Calculated properties

compound & space group & method & result \\
\hline
Na2CuAsS4 & I-4 & r²SCAN & in-plane (ab) electron effective mass 1.9 m_0; electron effective mass along [001] 2.1 m_0 \\
NaRhF4 & P21/c, #14 & r²SCAN & conduction-band effective mass along b 2.6 m_0; electron effective mass along [001] 2.9 m_0 \\
triclinic C$_{18}$H$_{10}$Cl$_{2}$N$_{2}$O & P-1, no. 2 & r2SCAN+rVV10 & m$_{e}$* at 16° from the ab-plane normal 3.4 m_0; conduction-band effective mass at 19° from [110] 11 m_0 \\
CsTa(PO4)2 & C2/m & r²SCAN & conduction-band effective mass along b 0.69 m_0; electron mass parallel to the a-axis 2.0 m_0; out-of-plane (⊥ ab) electron effective mass m* 28 m_0 \\
triclinic C$_{15}$H$_{9}$NO$_{4}$S & P-1, no. 2 & r2SCAN+rVV10 & effective mass of electrons at an angle of 12° to the crystallographic a axis 1.9 m_0; effective electron mass along a direction 9° from [010] 3.1 m_0 \\
monoclinic CaBi$_{2}$Ta$_{2}$O$_{9}$ & C2/m, no. 12 & r²SCAN & electron mass parallel to the a-axis 0.32 m_0; conduction-band effective mass along b 0.32 m_0 \\
orthorhombic K$_{3}$OsH$_{7}$ & Fmm2, no. 42 & r²SCAN & conduction-band effective mass along b 0.51 m_0; electron effective mass along [001] 0.96 m_0; electron mass parallel to the a-axis 1.1 m_0 \\
monoclinic CsTl$_{2}$NbBr$_{8}$ & P2/m, no. 10 & r2SCAN+rVV10 & m$_{e}$* at 8° from the ab-plane normal 1.3 m_0; effective mass of electrons at an angle of 8° to the crystallographic a axis 2.1 m_0; conduction-band effective mass along b 6.8 m_0 \\
tetragonal Rb$_{2}$BaP$_{4}$O$_{12}$ & I-4, no. 82 & r²SCAN & in-plane (ab) electron effective mass 0.52 m_0; electron effective mass along [001] 0.55 m_0 \\
rhombohedral KNa$_{2}$Ag$_{3}$P$_{2}$ & R-3m, no. 166 & r²SCAN & in-plane (ab) electron effective mass 0.23 m_0; electron effective mass along [001] 1.1 m_0 \\
tetragonal RbCmS$_{4}$ & P4/nbm, no. 125 & r2SCAN+rVV10 & in-plane (ab) electron effective mass 0.52 m_0; electron effective mass along [001] 5.4 m_0 \\
BiHgF5 & C2/c & r²SCAN & m$_{e}$* at 8° from the ab-plane normal 1.0 m_0; conduction-band effective mass along b 2.2 m_0; effective mass of electrons at an angle of 8° to the crystallographic a axis 2.2 m_0 \\
monoclinic NaSb(PO$_{4}$)$_{2}$ & C2/m, no. 12 & r²SCAN & conduction-band effective mass along b 0.51 m_0; effective mass of electrons at an angle of 6° to the crystallographic a axis 1.4 m_0; m$_{e}$* at 6° from the ab-plane normal 2.1 m_0 \\
FeIn(BO3)2 & R-3 & r2SCAN+U & in-plane (ab) electron effective mass 25 m_0; electron effective mass along [001] 18 m_0 \\
orthorhombic TlSc$_{2}$F$_{7}$ & Cmmm, no. 65 & r²SCAN & electron effective mass along [001] 1.4 m_0; conduction-band effective mass along b 3.6 m_0; electron mass parallel to the a-axis 9.3 m_0 \\
rhombohedral CdBrCl & R3m, no. 160 & r2SCAN+rVV10 & in-plane (ab) electron effective mass 0.33 m_0; electron effective mass along [001] 0.36 m_0 \\
MgCd2PuO6 & R3 & r²SCAN & in-plane (ab) electron effective mass 23 m_0; electron effective mass along [001] 14 m_0 \\
monoclinic Na$_{3}$AgPu$_{2}$Se$_{6}$ & C2/m, no. 12 & r2SCAN+rVV10 & electron mass parallel to the a-axis 5.8 m_0; conduction-band effective mass along b 16 m_0 \\
monoclinic RbSrTaO$_{4}$ & P2$_{1}$/m, no. 11 & r²SCAN & effective electron mass at 13° to the c direction 0.68 m_0; electron mass transverse to that direction 0.52 m_0 \\
ZrF4 & C2/c & r²SCAN & conduction-band effective mass along b 1.2 m_0; effective electron mass at 16° to the c direction 1.4 m_0; m$_{e}$* at 16° from the (100) plane normal 1.7 m_0 \\
rhombohedral LiPbSeI & R3m, no. 160 & r2SCAN+rVV10 & in-plane (ab) electron effective mass 0.41 m_0; electron effective mass along [001] 0.26 m_0 \\
monoclinic AuNpO$_{2}$(TeO$_{3}$)$_{2}$ & C2/m, no. 12 & r2SCAN+rVV10 & effective electron mass at 10° to the c direction 46 m_0 \\
triclinic BaCr$_{2}$(SeO$_{3}$)$_{4}$ & P-1, no. 2 & r2SCAN+U & conduction-band effective mass at 12° from [1−1−1] 1.3 m_0; conduction-band effective mass at 14° from [11−1] 2.4 m_0; conduction-band effective mass at 24° from [1−11] 5.4 m_0 \\
rhombohedral CuSb$_{3}$(PO$_{4}$)$_{6}$ & R3, no. 146 & r²SCAN & electron effective mass along [001] 48 m_0 \\